DFT results

GeCl₃F (P2₁/c)
functional: r2SCAN+D4
total spin moment per formula unit: 0.00 μB

CoNiBr4 (C2/m)
functional: DFT (LDA)
remark: another spin order may be lower
total spin moment per formula unit: 4.84 μB